Formula  Space group  Theory  Remark  Result
plattnerite (lead(IV) oxide)  -  PET-MAD-S 1.6 (machine-learned potential)  -  cell volume 85.03 Å³; number of formula units Z 2; volume per atom 14.17 Å³
MoSnS₃Se  P3m1  rVV10  -  cell volume (Z = 1) 132.0 Å³
holmium diboride  P6/mmm  DFT-PBE  -  cell volume (Z = 1) 35.76 Å³
Hg5STe4  R3m  DFT (r2SCAN)  -  cell volume (hexagonal axes) 1009 Å³; number of formula units Z 3; volume per atom 33.62 Å³
Al₂Cu₂Ti  I4/mmm  hybrid DFT (HSE06)  -  cell volume (10 atoms) 143.3 Å³
La2AgCuSi2  P-6m2  hybrid DFT (HSE06)  -  cell volume 135.9 Å³; number of formula units Z 1
TaVCo6  Cmmm  DFT (r2SCAN)  doubtful  cell volume (16 atoms) 186.8 Å³
MnMg₇As₄  P4̄2m  MACE-MPA-0 (machine-learned potential)  -  cell volume (12 atoms) 272.9 Å³; volume per atom 22.74 Å³
RbPoF₅  Ima2  DFT (r2SCAN)  -  cell volume (28 atoms) 480.5 Å³
VMnO₃  Cc  r²SCAN+U  -  cell volume (20 atoms) 209.4 Å³
Zn₃BeSe₂Te₂  Pmm2  DFT-PBEsol  -  cell volume (8 atoms) 188.6 Å³
double perovskite MoZnBa₂O₆  -  SevenNet-0 (machine-learned potential)  -  cell volume (40 atoms) 557.5 Å³; volume per atom 13.94 Å³
Np₂MgK₂Se₆  C2/m  r²SCAN+rVV10  -  cell volume (22 atoms) 668.8 Å³; volume per atom 30.40 Å³
Cs₂TeSe₃  Pnma  r²SCAN+rVV10  -  cell volume 1086 Å³; number of atoms in the cell 24; volume per atom 45.23 Å³
Ba₄As₂Se  I4̄2d  r²SCAN+rVV10  -  cell volume (Z = 4) 971.3 Å³
palladium diselenide  C2/c  optPBE-vdW  -  cell volume (12 atoms) 257.3 Å³
HfZr2N  Cmc21  DFT-PBEsol  -  cell volume 277.4 Å³; number of atoms in the cell 16
magnesium tin nitride  I4̄2d  hybrid DFT (HSE06)  -  cell volume 221.7 Å³; number of formula units Z 4
TlKRb₂I₄  P2/m  DFT (LDA)  -  cell volume (8 atoms) 335.0 Å³
AuSr₂  Fm3̄m  SevenNet-0 (machine-learned potential)  -  cell volume (Z = 4) 456.7 Å³; volume per atom 38.06 Å³
IrGe₄  P3₁21  DFT-PBEsol  -  cell volume 259.4 Å³; number of atoms in the cell 15
HgCa₂C₃N₆  C2/m  hybrid DFT (HSE06)  -  cell volume 347.6 Å³; number of formula units Z 2
AuAgPd₂  Fm3̄m  DFT-PBE  -  cell volume 267.3 Å³; number of atoms in the cell 16
Cu₆Pd  P4/mmm  DFT-PBEsol  -  cell volume (7 atoms) 89.01 Å³; volume per atom 12.72 Å³